DFT results

Task: estimate the MACE-MPA-0 (machine-learned potential) result for Hf₂ZrCrN₄ in Pmm2.
Answer: volume of the conventional unit cell 89.21 Å³ and number of formula units Z 1

Task: estimate the rev-vdW-DF2 result for WReS4 in P-6m2.
Answer: unit cell volume 107.0 Å³ and number of atoms in the cell 6

Task: estimate the r2SCAN result for BaYPd₂In₄ in Amm2.
Answer: conventional cell volume 386.4 Å³, number of atoms in the cell 16 and volume per atom 24.15 Å³

Q: What does PBEsol give for Sn₄RuP₄ in P1?
A: The cell volume V is 195.3 Å³, the number of atoms in the cell is 9 and the volume per atom is 21.70 Å³.

Task: estimate the PET-OMat-S (machine-learned potential) result for Sc₂TiGaC in P4/mmm.
Answer: volume of the unit cell (5 atoms) 83.67 Å³

Q: What does MACE-MPA-0 (machine-learned potential) give for Ge₇SnS₄Se₄ in Cmmm?
A: The cell volume V is 709.2 Å³ and the number of atoms in the cell is 32.

Q: What does PBEsol give for Ti₄Si₅Ge₃ in Cm?
A: The cell volume is 349.8 Å³ and the number of atoms in the cell is 24.

Task: estimate the r2SCAN result for CdHg3Zn4Te8 in P3m1.
Answer: volume of the unit cell (16 atoms) 510.7 Å³ and volume per atom 31.92 Å³

Task: estimate the LDA result for Sn3PbSi in R3m.
Answer: unit cell volume (hexagonal axes, Z = 6) 923.6 Å³

Task: estimate the SevenNet-l3i5 (machine-learned potential) result for ferroelectric LiTaO₃.
Answer: volume of the unit cell (hexagonal axes) 327.4 Å³, number of atoms in the cell 30 and volume per atom 10.91 Å³

Q: What does AM05 give for TiW5Al2 in P-4m2?
A: The conventional cell volume is 120.2 Å³ and the number of atoms in the cell is 8.

Q: What does r2SCAN give for LaCo₄Zn in Cmmm?
A: The cell volume V (12 atoms) is 184.1 Å³.

Task: estimate the r2SCAN result for ZrNi₈Zn₅Ga₂Al₂ in Amm2.
Answer: volume of the conventional unit cell (36 atoms) 452.9 Å³

Q: What does PBEsol give for In₂NSb in P4̄m2?
A: The cell volume V is 94.52 Å³ and the number of atoms in the cell is 4.

Q: What does WC give for AlB2-type HfB₂?
A: The cell volume V (Z = 1) is 29.42 Å³.

Task: estimate the r2SCAN+rVV10 result for NaLiMgSiS₄ in Pc.
Answer: unit cell volume (Z = 2) 342.2 Å³